Calculated properties

1. Ba2CuO3 (space group No. 71), (001) biaxial strain, ε = +3.6%: PET-OMat-S (machine-learned potential) strain energy per atom 16.81 meV atom⁻¹, mean in-plane stress σ∥ (positive = tensile) 3.953 GPa
2. Cd3ZnS2Te2 (space group No. 160), (0001) biaxial strain, ε = -0.5%: HSE06 calculated band gap 0.93 eV